Computed values

Mn₃KCs₂F₁₂ [C2/c] | r²SCAN+U and HSE06 | electronic contribution to the dielectric constant 2.28 | ionic dielectric constant 4.59 | RI 1.51 | n_max − n_min 0.024 | sub-bandgap reflectance 0.041 | electronic polarisability 21.3 Å³ per formula unit
Nb₃FeS₆ [P6₃22] | r2SCAN meta-GGA | Drude plasma frequency 1.47 eV | RMS Fermi velocity 1.71 ×10⁵ m/s | ρλ 42.9 ×10⁻¹⁶ Ω m² | min. plasma freq. 0.81 eV | largest principal plasma frequency 1.71 eV | ρ × λ (best axis) 31.8 ×10⁻¹⁶ Ω m²
rutile TiO2 [P42/mnm], Fe on Ti's site | r²SCAN with HSE06 band edges (remark: further charges may be stable) | unpaired electron number in the q = +1 state 3 | unpaired electron number in the q = 0 state 4 | unpaired electron number in the q = -1 state 5 | unpaired electron number in the q = -2 state 4
(112̄0) Cu₂Ag₃Co surface [P3m1], 5.4 Å film | BEEF-vdW (remark: doubtful: it includes the strain energy of another functional's geometry) | γ_surf 1.0 J m⁻²
In₃AgZr₁₂ [P4/mmm] | r2SCAN meta-GGA | unscreened Drude plasma frequency ħω_p 3.09 eV | minimum principal-axis bare plasma energy ħω_p,min 3.00 eV | energy of the lowest plasmon mode 15.75 eV | plasmonic figure of merit −ε′/ε″ at 633 nm 0.32 | solar absorptivity of the opaque material 37 % | visible light transmission (VLT) through a 10 nm film 24 %
KHSO₃ [P1̄] | r2SCAN meta-GGA | average electron effective mass 1.51 m_e
arsenopyrite-type FeAsSe | r2SCAN meta-GGA | wavenumber of the lowest-lying optical phonon at the Brillouin zone centre (negative if imaginary) 123.5 cm^-1
chalcopyrite ZnSiSb₂ | HSE06 with spin–orbit coupling | S (undoped, 600 K) -66 uV/K | S (undoped, 900 K) -75 uV/K
PuAuKS₃ [Cmcm] | HSE06 hybrid DFT | calculated E_gap 1.4 eV
TaZr₄C₃N₂ [R3̄m] | vdW-DF-C09 (remark: doubtful: it includes the strain energy of another functional's geometry) | formation energy from the elements -1.5 eV/atom
PtCaO₃ [Pnma] | r²SCAN shifted to the HSE06 gap | index of refraction for a-polarized light (589 nm) 3.25 | n (E ∥ b, λ = 589 nm) 3.03 | refractive index nc at 589 nm 3.14
4H-SiC [P6₃mc], germanium-on-silicon substitution adjacent to an aluminum-on-silicon substitution | HSE06 hybrid DFT | (0/-1) level relative to the valence band maximum 0.21 eV | (0/-1) level's depth below the conduction band minimum 2.93 eV
orthorhombic YF₃, sodium diffusing interstitially, charge state +1 | HSE06 hybrid DFT | Em along [0 1 0] 1.18 eV
non-crystalline 53SnO₂·40ZnO·7GeO₂ | r²SCAN with HSE06's shift (remark: a learned potential made the glass) | n(633 nm) 2.055
CuBa₂PO [P2₁/m] | r2SCAN meta-GGA | energy separation ΔE to the next valence band 0.09 eV
ordered K₀.₈Na₀.₂Cl [R3̄m] | HSE06 hybrid DFT | calculated E_gap 6.5 eV